DFT results

Q: What does r²SCAN shifted to the HSE06 gap give for the strontium scandium aluminum oxide Sr2ScAlO5 (Cmc2_1)?
A: The long-wavelength index of refraction is 1.82, the ion-clamped dielectric constant is 3.31, the refractive index at 589 nm is 1.85, the optical birefringence (λ → ∞) is 0.040, the birefringence value (Δn) at λ = 589 nm is 0.042 and the Abbe value is 48.

Q: What does r²SCAN+rVV10 give for the (2-1-15) surface of InSiS3 (P-31m) (ending in 3 S (out of In2S6) over Si, In2S3 (out of In2S6) and Si)?
A: The surface energy is 0.34 J m⁻².

Task: estimate the DFT (LDA) result for Co2PtSiGe (Amm2) (remark: doubtful: it includes the strain energy of another functional's geometry).
Answer: E_f -0.17 eV atom⁻¹

Q: What does DFT (r2SCAN) give for intermetallic Ca3Al2 (P4_2/mnm)?
A: The average Bader volume of Ca is 19.1 Å3 and the average Bader volume of Al is 43.5 Å3.